Q: What does DFT-r2SCAN give for CuPdZr2 [Amm2]?
A: The DOS at the Fermi level is 0.73 per eV per atom.

Q: What does DFT-r2SCAN give for Fe2CaP2 [I4/mmm]?
A: The Bader partial charge averaged over Ca sites is 1.45 e, the Bader partial charge averaged over Fe sites is 0.42 e and the Bader partial charge averaged over P sites is -1.14 e.